DFT results

Task: estimate the r²SCAN result for SrSc2HfO6 (R32).
Answer: unit cell volume (hexagonal axes, 30 atoms) 380.6 Å³

Task: estimate the r²SCAN result for NbPdAl (Cmcm).
Answer: unit cell volume 186.6 Å³ and number of formula units Z 4

Q: What does GGA-PBEsol give for LaBi2O4Br (P4/mmm)?
A: The unit cell volume is 144.2 Å³ and the number of atoms in the cell is 8.

Q: What does LDA give for LaPtSb (F-43m)?
A: The unit cell volume is 302.8 Å³ and the number of formula units Z is 4.

Q: What does r2SCANh give for Li2CaSiS4 (I-42m)?
A: The unit cell volume is 308.6 Å³ and the number of atoms in the cell is 16.

Q: What does r2SCAN+SOC give for In2GeS (R-3m)?
A: The unit cell volume (hexagonal axes) is 269.9 Å³ and the number of atoms in the cell is 12.

Task: estimate the r²SCAN result for TmPtAs (P63/mmc).
Answer: unit cell volume 233.4 Å³, number of atoms in the cell 12 and volume per atom 19.45 Å³

Task: estimate the PBE+D3(BJ) result for SnCdTe2 (P-6m2).
Answer: unit cell volume 298.0 Å³ and number of atoms in the cell 8

Task: estimate the rVV10 result for V4Se3S5 (Cm).
Answer: unit cell volume 452.7 Å³ and number of formula units Z 2

Q: What does GGA-PBE give for In3Al4PAs6 (Cm)?
A: The unit cell volume (28 atoms) is 714.1 Å³.

Q: What does r²SCAN give for Li8Mg4Hg3ZnP8 (P-4m2)?
A: The unit cell volume is 431.3 Å³ and the number of formula units Z is 1.

Task: estimate the r2SCAN+D3(BJ) result for CsNbF3 (Pm-3m).
Answer: unit cell volume (5 atoms) 82.88 Å³

Q: What does WC give for SrAg2S2 (I4/mmm)?
A: The unit cell volume (10 atoms) is 205.4 Å³.

Q: What does r2SCAN+rVV10 give for hexagonal ZIS (P63mc)?
A: The unit cell volume is 318.1 Å³ and the number of formula units Z is 2.

Q: What does r²SCAN give for Hf3NiO (Cmcm)?
A: The unit cell volume is 308.4 Å³ and the number of atoms in the cell is 20.

Task: estimate the SevenNet-l3i5 (machine-learned potential) result for RbAgAsCl6 (C2).
Answer: unit cell volume 576.5 Å³, number of atoms in the cell 18 and volume per atom 32.03 Å³

Q: What does r²SCAN give for NbRuSb half-Heusler?
A: The unit cell volume (12 atoms) is 234.0 Å³.

Q: What does HSE06+D3 give for scheelite-type lead(II) molybdate (remark: D3 may have made this false)?
A: The unit cell volume (Z = 4) is 350.6 Å³.

Task: estimate the LDA result for HfTiSi (P4/nmm).
Answer: unit cell volume (Z = 2) 98.03 Å³

Task: estimate the MS0 result for TaV3Pt4 (Pmm2).
Answer: unit cell volume (Z = 1) 117.7 Å³

Q: What does r2SCAN+rVV10 give for CmTe2O5Br (I4/mmm)?
A: The unit cell volume is 538.6 Å³ and the number of atoms in the cell is 36.

Q: What does r²SCAN give for calcite-type indium orthoborate?
A: The unit cell volume (hexagonal axes) is 316.0 Å³, the number of formula units Z is 6 and the volume per atom is 10.53 Å³.

Q: What does r²SCAN give for Nb3NiSi2 (P21/m)?
A: The unit cell volume (Z = 2) is 179.3 Å³ and the volume per atom is 14.94 Å³.

Task: estimate the GGA-PBEsol result for Ce2O2S (P-3m1).
Answer: unit cell volume (Z = 1) 88.22 Å³

Task: estimate the GGA-PBE result for MnFe6Ga6 (Immm).
Answer: unit cell volume (Z = 2) 358.5 Å³

Q: What does r2SCAN+rVV10 give for CaY3ZnInSe8 (R3m)?
A: The unit cell volume (hexagonal axes) is 1156 Å³, the number of formula units Z is 3 and the volume per atom is 27.53 Å³.

Task: estimate the LDA result for HfTa3Si4 (Pm).
Answer: unit cell volume (Z = 1) 120.4 Å³

Q: What does r²SCAN give for Hf6Rh16Si7 (Fm-3m)?
A: The unit cell volume (Z = 4) is 1696 Å³.

Q: What does r2SCANh give for AgCuZnGeTe4 (I-4)?
A: The unit cell volume is 459.4 Å³ and the number of formula units Z is 2.

Q: What does r²SCAN give for Y2RhGa3 (Cm)?
A: The unit cell volume is 236.0 Å³ and the number of formula units Z is 2.

Task: estimate the r²SCAN result for CaLaIrPd (F-43m).
Answer: unit cell volume (16 atoms) 353.0 Å³

Task: estimate the r2SCAN+rVV10 result for C13H12Br2N2OZn (P-1).
Answer: unit cell volume (62 atoms) 708.7 Å³ and volume per atom 11.43 Å³